Calculated properties

PBEsol+DMFT gives RhCo4Ga5 (P4/mmm) a Sommerfeld coefficient γ of 20.70 mJ/(mol K²).
PBEsol+DMFT gives La3TiSb5 (P63/mcm) a Sommerfeld coefficient γ of 7.740 mJ/(mol K²).
PBEsol+DMFT predicts that GeCu3O4 (Pc) (fixed SnCu3O4 cell) has a Sommerfeld coefficient γ of 32.256 mJ/(mol K²).
PBEsol+DMFT predicts that Ga2RuIr (Fm-3m) has a Sommerfeld coefficient γ of 2.676 mJ/(mol K²).
PBEsol+DMFT predicts that FeCoAl2 (Fm-3m) has a Sommerfeld coefficient γ of 9.732 mJ/(mol K²).
PBEsol+DMFT gives WRuB4 (P-6m2) a Sommerfeld coefficient γ of 4.704 mJ/(mol K²).
PBEsol+DMFT gives Y2RhSi (Amm2) a Sommerfeld coefficient γ of 6.256 mJ/(mol K²).
PBEsol+DMFT predicts that NbPt2S2Se4 (P3m1) has a Sommerfeld coefficient γ of 8.883 mJ/(mol K²).
PBEsol+DMFT predicts that LaScNi2Ga2 (P-3m1) has a Sommerfeld coefficient γ of 16.944 mJ/(mol K²).
PBEsol+DMFT predicts that MgNi5Te6 (P-31m) has a Sommerfeld coefficient γ of 24.46 mJ/(mol K²).
PBEsol+DMFT predicts that CuAsSe4 (I41md) has a Sommerfeld coefficient γ of 2.874 mJ/(mol K²).
PBEsol+DMFT predicts that CoPt3Ni4 (Imm2) ((100) plane strained biaxially by -1%) has a Sommerfeld coefficient γ of 106.80 mJ/(mol K²).
PBEsol+DMFT predicts that Hf2TiN (Immm) has a Sommerfeld coefficient γ of 5.296 mJ/(mol K²).
PBEsol+DMFT predicts that Pt5NiSnSi2 (I-4m2) has a Sommerfeld coefficient γ of 7.164 mJ/(mol K²).
PBEsol+DMFT gives a (10-10) film of V2W (about 11 Å thick ({211} on the underlying cubic axes)) a Sommerfeld coefficient γ of 12.426 mJ/(mol K²).
PBEsol+DMFT gives CaTi2O4 (Cmcm) ((001) plane strained biaxially by +1%) a Sommerfeld coefficient γ of 11.137 mJ/(mol K²).
PBEsol+DMFT gives ZrTiZn (I4mm) a Sommerfeld coefficient γ of 9.237 mJ/(mol K²).
PBEsol+DMFT gives FeIr2Al4 (I4/mmm) a Sommerfeld coefficient γ of 7.021 mJ/(mol K²).
PBEsol+DMFT gives Lu3Ni2Au (P4/mmm) a Sommerfeld coefficient γ of 10.374 mJ/(mol K²).
PBEsol+DMFT predicts that W3Pt2Ni (P4/mmm) has a Sommerfeld coefficient γ of 9.726 mJ/(mol K²).
PBEsol+DMFT gives RuSi (P21/c) a Sommerfeld coefficient γ of 2.788 mJ/(mol K²).
PBEsol+DMFT predicts that Pt8Ni (I4/mmm) has a Sommerfeld coefficient γ of 50.796 mJ/(mol K²).
PBEsol+DMFT gives NiGe2SeTe2 (I4/mmm) (remark: not the ground state) a Sommerfeld coefficient γ of 24.426 mJ/(mol K²).
PBEsol+DMFT predicts that Ru4Ir3RhCo2 (C2) has a Sommerfeld coefficient γ of 35.08 mJ/(mol K²).
PBEsol+DMFT predicts that CoAu3Ni3 (Imm2) has a Sommerfeld coefficient γ of 86.73 mJ/(mol K²).
PBEsol+DMFT predicts that Ti3Ag3Au (Cmcm) has a Sommerfeld coefficient γ of 20.881 mJ/(mol K²).
PBEsol+DMFT predicts that HfNi5 (F-43m) has a Sommerfeld coefficient γ of 32.988 mJ/(mol K²).
PBEsol+DMFT predicts that Ta3VW4 (P4/mmm) has a Sommerfeld coefficient γ of 15.144 mJ/(mol K²).
PBEsol+DMFT predicts that Pt2PdSe6 (P-31m) (+2.25% shear strain between [11-20] and [1-100]) has a Sommerfeld coefficient γ of 5.121 mJ/(mol K²).
PBEsol+DMFT predicts that VPt2 (Cmcm) has a Sommerfeld coefficient γ of 8.112 mJ/(mol K²).
PBEsol+DMFT predicts that VFe2Ni (R-3m) has a Sommerfeld coefficient γ of 73.00 mJ/(mol K²).
PBEsol+DMFT predicts that BaVO2H (P4/mmm) (on the lattice of SrVO2H) has a Sommerfeld coefficient γ of 30.530 mJ/(mol K²).